Task: estimate the r²SCAN result for Zr3GeN (Cmcm).
Answer: electron-phonon coupling parameter λ_ep 0.37, Σλ_ν/λ for the three lowest phonon branches (ν = 1–3) 13 %, critical temperature for superconductivity 0.21 K, anisotropic superconducting transition temperature 0.24 K, Tc (McMillan) 0.23 K and Allen–Dynes T_c 0.24 K

Q: What does r²SCAN+U give for AgCrF4 (Pmna)?
A: The mean atomic volume is 13 Å³/atom.

Task: estimate the r²SCAN result for a random solid solution of Co2Mn0.5Zr0.5Sn (Fm-3m, #225).
Answer: formation energy -0.2 eV atom⁻¹

Q: What does r²SCAN give for the Hf6ON2(21-31) surface (P-31m, #162)?
A: The surface formation energy is 2.0 J/m2.